{"compound": "YInPo₂", "space_group": "R-3m", "method": "r²SCAN+rVV10", "main component Vzz of the EFG tensor at Po [×10²¹ V/m²]": 11.2, "Po-site field-gradient asymmetry parameter": 0.00}
{"compound": "Ca₂Mg₂CuP₃", "space_group": "P6₃/mmc", "method": "r2SCAN meta-GGA", "gravimetric heat capacity at constant volume (298 K) [J g⁻¹ K⁻¹]": 0.631}
{"compound": "Al₂Te₅", "space_group": "I4/m", "system": "hole carriers", "method": "r²SCAN + spin-orbit coupling", "remark": "The undoped crystal's own electrons and holes change the coefficient by 10 μV/K or more up to 10¹⁸ per cm³ at 900 K, and the second set's often at heavier doping and lower temperature too. Those values hang on the gap, and on giving electrons and holes the same relaxation time. r2SCAN usually makes a gap too narrow. HSE06 gives these bands a gap of 1.58 eV", "Seebeck coefficient α for a doping density of 1e+18/cm³ at 600 K [μV/K]": 717, "Seebeck coefficient α for a doping density of 1e+19/cm³ at 600 K [μV/K]": 519, "Seebeck coefficient α for a doping density of 1e+20/cm³ at 600 K [μV/K]": 321, "Seebeck coefficient α for a doping density of 1e+21/cm³ at 600 K [μV/K]": 128}
{"compound": "Tl₃HgNp₃S₈", "space_group": "P-1", "method": "r²SCAN+rVV10", "atomic volume [Å3/atom]": 27.5}
{"compound": "low-temperature 4H-SrMnO₃", "system": "T = 600 K", "method": "r²SCAN+U", "lattice thermal conductivity (κl) along [100] [W m-1 K-1]": 1.9, "lattice thermal conductivity along [010] [W m-1 K-1]": 2.0, "lattice thermal conductivity along the c axis [W m-1 K-1]": 2.3}
{"compound": "film of ZnSe(110) on Si(110)", "method": "r²SCAN+rVV10", "interfacial work of separation [J/m^2]": 1.99, "shortest nearest-neighbour distance across the interface [angstrom]": 2.33, "interface dipole potential step ΔV [eV]": -0.322}
{"compound": "ordered Ba₀.₂₅Sr₀.₇₅O₂", "space_group": "Pmm2", "system": "[001]–[100] shear strain: +2.25%", "method": "GW (G₀W₀@PBEsol)", "computed energy band gap [eV]": 4.79}
{"compound": "MgZr₂Ir₃", "space_group": "P4/mmm", "method": "r2SCAN meta-GGA", "intraband plasma frequency [eV]": 4.78, "root mean square (RMS) electron velocity on the Fermi surface [×10⁵ m/s]": 5.24, "λ × ρ0 [×10⁻¹⁶ Ω m²]": 13.1, "minimum unscreened plasma frequency [eV]": 3.73, "ωp,max [eV]": 6.37, "ρλ product along the best axis [×10⁻¹⁶ Ω m²]": 7.36}
{"compound": "Mn₅Ge", "space_group": "Cmmm", "method": "PBEsol+DMFT at 600 K with a fixed double counting", "relative DMFT spectral weight of the magnetic ions at the poorer gap edge (taken as 0 for no gap or a gap set by a wide band) [%]": 0.00, "average long-lived magnetic moment of the Mn atoms from DMFT [Bohr magnetons]": 3.10}
{"compound": "Fe₂Ni₃Ir₅", "space_group": "C2/m", "method": "r2SCAN meta-GGA", "Fe 3d partial density of states at the Fermi level per eV per Fe atom": 0.47, "Ni 3d partial density of states at the Fermi level per eV per Ni atom": 0.70, "Ir 5d partial density of states at the Fermi level per eV per Ir atom": 0.75}
{"compound": "FeTiO₃", "space_group": "Cmcm", "method": "r²SCAN+U", "maximum spin moment within an atomic sphere [Bohr magnetons]": 3.27, "lab value": "FeTiO3 (ilmenite, R-3): ordered moment 4 μB (for Fe)"}
{"compound": "MoMnGaC", "space_group": "P-6m2", "method": "r²SCAN + spin-orbit coupling", "orbital moment of Mo for c-axis magnetisation [Bohr magnetons]": -0.005, "m_orb(Mo) for M ∥ a [Bohr magnetons]": -0.003}
{"compound": "ScSnNbO₆", "space_group": "P4₂nm", "method": "r2SCAN meta-GGA", "⟨V_Bader⟩(Sc) [Å3]": 8.4, "⟨V_Bader⟩(Sn) [Å3]": 9.9, "⟨V_Bader⟩(Nb) [Å3]": 8.9, "⟨V_Bader⟩(O) [Å3]": 13.4}
{"compound": "YbFe₂O₄", "space_group": "C2/m", "method": "r²SCAN+U", "⟨V_Bader⟩(Yb) [Å3]": 12.5, "⟨V_Bader⟩(Fe) [Å3]": 9.6, "⟨V_Bader⟩(O) [Å3]": 13.8}
{"compound": "K₂HfRuO₆", "space_group": "Fm-3m", "method": "MS2", "net spin moment [μB per atom]": 0.19}
{"compound": "LuNbO₄", "space_group": "P2/c", "system": "lutetium-site magnesium (Mg_Lu)", "method": "r²SCAN with HSE06 band edges", "remark": "further charges may be stable", "0–0 transition energy for electron capture starting from charge state 0 [eV]": 4.23, "relaxation energy E_rel (electron capture, initial charge 0) [eV]": 1.25, "average phonon energy for electron capture in charge state 0 [meV]": 59, "lower bound to the Huang-Rhys S factor for electron capture at a centre in charge state 0": 21.2, "classical energy barrier to non-radiative electron capture by the defect in charge state 0 [eV]": 1.76, "vertical emission energy for radiative electron capture by the 0 state [eV]": 2.97}
{"compound": "Cu₁₂Zn₅Ga₂", "space_group": "C2/m", "method": "r2SCAN meta-GGA", "Ga 4p electron count per atom (filled states)": 3.0, "occupied Ga 4p band center relative to the Fermi level [eV]": -3.82}
{"compound": "Cu₃HfSe₄", "space_group": "P-43m", "method": "r2SCAN meta-GGA", "Cu 3d electron count per atom (filled states)": 9.7, "occupied Cu 3d band center relative to the Fermi level [eV]": -2.04, "Hf 5d electron count per atom (filled states)": 3.1, "Se 4p electron count per atom (filled states)": 4.6, "occupied Se 4p band center relative to the Fermi level [eV]": -2.68}
{"compound": "Rb3OsCl8", "space_group": "P63mc", "method": "r²SCAN+rVV10", "magnetization [T]": 0.10}
{"compound": "Ca₂Ag₃F₈", "space_group": "C2/m", "method": "r2SCAN meta-GGA", "Ag 4d electron count per atom (filled states)": 9.7, "occupied Ag 4d band center relative to the Fermi level [eV]": -1.98, "F 2p electron count per atom (filled states)": 5.7, "occupied F 2p band center relative to the Fermi level [eV]": -3.37}
{"compound": "ordered Hf₀.₂Zr₀.₈S₀.₆Se₁.₄", "space_group": "P3m1", "method": "rVV10", "minimum optical phonon frequency ω_min at the Γ point (imaginary modes negative) [cm-1]": 13.56}
{"compound": "Li₄GdBiO₆", "space_group": "C2", "method": "r2SCAN meta-GGA", "main component Vzz of the EFG tensor at Gd [×10²¹ V/m²]": 11.9, "Gd-site field-gradient asymmetry parameter": 0.26, "modulus of the gadolinium nuclear quadrupole coupling e²Qq/h [MHz]": 364, "maximum gadolinium nuclear quadrupole resonance (NQR) frequency [MHz]": 184, "main component Vzz of the EFG tensor at Bi [×10²¹ V/m²]": -3.17, "Bi-site field-gradient asymmetry parameter": 0.90}
{"compound": "C₁₄H₂₂CuN₄", "space_group": "P-1", "system": "pressurized to 0.5 GPa", "method": "SOGGA11", "highest spin moment of any atom [Bohr magnetons]": 0.564}
{"compound": "Zr₂CuAl₃", "space_group": "R-3m", "method": "r2SCAN meta-GGA", "elastic stiffness constant C11 [GPa]": 242, "elastic stiffness constant C12 [GPa]": 57.1, "elastic stiffness constant C13 [GPa]": 68.0, "elastic stiffness constant C33 [GPa]": 251, "elastic stiffness constant C44 [GPa]": 79.3, "elastic stiffness constant C14 [GPa]": -8.2}